{"formula": "Ti2FeH2 (titanium iron hydride)", "sg": "I4/mmm", "xc": "HISS", "theoretical E_g [eV]": 0.00}
{"formula": "La2Pd6Sb3 (lanthanum palladium antimonide)", "sg": "P-62m", "xc": "r²SCAN", "interband contribution to ε_2 at 0.5 eV": 76, "interband contribution to ε_2 at 0.75 eV": 36, "interband contribution to ε_2 at 1 eV": 32, "interband contribution to ε_2 at 1.25 eV": 31, "interband contribution to ε_2 at 1.5 eV": 22, "interband contribution to ε_2 at 2 eV": 19}